Computed values

formula & symmetry & system & method & result \\
\hline
orthorhombic MnCoSi & - & Mn 2p photoelectron line, reference: ferromagnetic MnP, in space group 62 & r2SCAN & binding energy from the Fermi level 638.84 eV; binding energy shift 0.14 eV; initial state part of the shift -0.28 eV; screening part of the shift 0.43 eV \\
anti-CdI2-type Ti2O & P-3m1 & O 1s core level & HSE06 & binding energy from the Fermi level 531.53 eV \\
Sc$_2$RuIn & P4/mmm, #123 & Sc 2p photoelectron line, reference: scandium, in space group 194 & r2SCAN & binding energy from the Fermi level 398.55 eV; binding energy shift 0.25 eV; initial state part of the shift -0.17 eV; screening part of the shift 0.43 eV \\
ordered TiGe$_{0.25}$Si$_{1.75}$ & I2$_1$2$_1$2$_1$, #24 & Si 2p photoelectron line, reference: silicon, in space group 227 & r2SCAN & binding energy from the Fermi level 98.80 eV; binding energy shift 0.01 eV; initial state part of the shift 0.39 eV; screening part of the shift -0.38 eV \\
Ti3Zn3N & Fd-3m & Zn 2p core level, reference: zinc, in space group 194 & r2SCAN & binding energy from the Fermi level 1021.39 eV; binding energy shift -0.41 eV; initial state part of the shift -0.14 eV; screening part of the shift -0.26 eV \\
MgAu5Al & P4/mmm & Mg 2p3/2 core level & HSE06 & binding energy from the Fermi level 50.12 eV \\
ScAuGe & P6$_3$mc, #186 & Ge 3d5/2 photoelectron line & HSE06 & binding energy from the Fermi level 29.47 eV \\
Ti$_3$GaC$_2$ MAX phase & - & Ga 2p photoelectron line, reference: gallium, in space group 64 & r2SCAN & binding energy from the Fermi level 1115.70 eV; binding energy shift -0.70 eV; initial state part of the shift -0.72 eV; screening part of the shift 0.02 eV \\
TiRh3 & Pm-3m & Ti 2p core level, reference: titanium, in space group 194 & r2SCAN & binding energy from the Fermi level 454.26 eV; binding energy shift 0.46 eV; initial state part of the shift 0.35 eV; screening part of the shift 0.11 eV \\
Ni$_3$PtSi$_4$ & P2$_1$/m, #11 & Pt 4f photoelectron line, reference: platinum, in space group 225 & r2SCAN & binding energy from the Fermi level 73.12 eV; binding energy shift 2.05 eV; initial state part of the shift 1.26 eV; screening part of the shift 0.79 eV \\
Pt$_2$Si$_3$ & P6$_3$/mmc, #194 & Si 2p photoelectron line, reference: silicon, in space group 227 & r2SCAN & binding energy from the Fermi level 100.02 eV; binding energy shift 1.23 eV; initial state part of the shift 1.69 eV; screening part of the shift -0.46 eV \\
Heusler Pd2MnAl & Fm-3m & Pd 3d core level, reference: palladium, in space group 225 & r2SCAN & binding energy from the Fermi level 336.71 eV; binding energy shift 1.63 eV; initial state part of the shift 1.02 eV; screening part of the shift 0.61 eV \\